r2SCAN+rVV10 shifted to the HSE06 gap run on C32H34N4O10 [P-1] finished: refractive index at 589 nm at 30° to the c axis = 1.44, principal refractive index at 589 nm (21° from a) = 1.89, RI at 589 nm (vibration direction 41° from b) = 1.97
r2SCAN+U+rVV10 shifted to the HSE06 gap run on monoclinic RbTiVBr6 [#15] finished: refractive index at 589 nm at 7° to the c axis = 1.87, refractive index n along [010] at λ = 589 nm = 1.98, n(589 nm) nearly ⊥ bc = 2.00
r2SCAN+U shifted to the HSE06 gap run on monoclinic K5NaCe2(SO4)6 [#12] finished: refractive index at 589 nm at 25° to the c axis = 1.55, refractive index n along [010] at λ = 589 nm = 1.57, principal refractive index at 589 nm (45° from a) = 1.58
r2SCAN shifted to the HSE06 gap run on TlInF6 [P-31c] finished: refractive index perpendicular to the c axis at 589 nm = 1.57, refractive index n in the crystallographic c direction at λ = 589 nm = 1.59
r2SCAN+rVV10 shifted to the HSE06 gap run on KIrCl4 [C2/c] finished: n(589 nm) nearly ⊥ bc = 1.82, refractive index n along [010] at λ = 589 nm = 1.88, refractive index at 589 nm at 8° to the c axis = 1.96
r2SCAN shifted to the HSE06 gap run on BaScS2F [P4/mmm] finished: refractive index perpendicular to the c axis at 589 nm = 2.57, refractive index n in the crystallographic c direction at λ = 589 nm = 2.09
r2SCAN+rVV10 shifted to the HSE06 gap run on tetragonal BaAl2S4 [#97] finished: refractive index perpendicular to the c axis at 589 nm = 2.10, refractive index n in the crystallographic c direction at λ = 589 nm = 2.14
r2SCAN+U+rVV10 shifted to the HSE06 gap run on rhombohedral Na2TlMnCl6 [#146] finished: refractive index perpendicular to the c axis at 589 nm = 2.06, refractive index n in the crystallographic c direction at λ = 589 nm = 2.11
r2SCAN shifted to the HSE06 gap run on orthorhombic Ba2Eu2ZnPtO8 [#62] finished: refractive index for 589 nm light polarised parallel to the a-axis = 2.22, refractive index n along [010] at λ = 589 nm = 2.28, refractive index n in the crystallographic c direction at λ = 589 nm = 2.27
r2SCAN shifted to the HSE06 gap run on rhombohedral Ce3UN6 [#148] finished: refractive index perpendicular to the c axis at 589 nm = 3.55, refractive index n in the crystallographic c direction at λ = 589 nm = 3.36
r2SCAN shifted to the HSE06 gap run on Cu2C3N3H3I2 [Cmc21] finished: refractive index for 589 nm light polarised parallel to the a-axis = 2.31, refractive index n along [010] at λ = 589 nm = 2.27, refractive index n in the crystallographic c direction at λ = 589 nm = 2.24
r2SCAN+rVV10 shifted to the HSE06 gap run on orthorhombic K2Mn3Te4 [#72] finished: refractive index for 589 nm light polarised parallel to the a-axis = 2.58, refractive index n along [010] at λ = 589 nm = 2.59, refractive index n in the crystallographic c direction at λ = 589 nm = 2.59
r2SCAN+U shifted to the HSE06 gap run on triclinic Li4Co3MnO8 [#2] finished: refractive index at 589 nm approximately along c* = 2.10, RI at 589 nm (vibration direction 36° from b) = 2.30, principal refractive index at 589 nm (38° from a) = 2.34
r2SCAN shifted to the HSE06 gap run on orthorhombic LiLa2ScS5 [#36] finished: refractive index for 589 nm light polarised parallel to the a-axis = 2.88, refractive index n along [010] at λ = 589 nm = 2.93, refractive index n in the crystallographic c direction at λ = 589 nm = 2.77
r2SCAN+rVV10 shifted to the HSE06 gap run on orthorhombic La2AgInSe5 [#36] finished: refractive index for 589 nm light polarised parallel to the a-axis = 3.44, refractive index n along [010] at λ = 589 nm = 3.44, refractive index n in the crystallographic c direction at λ = 589 nm = 3.58
r2SCAN+rVV10 shifted to the HSE06 gap run on orthorhombic C4H5BK2O7 [#19] finished: refractive index for 589 nm light polarised parallel to the a-axis = 1.55, refractive index n along [010] at λ = 589 nm = 1.70, refractive index n in the crystallographic c direction at λ = 589 nm = 1.57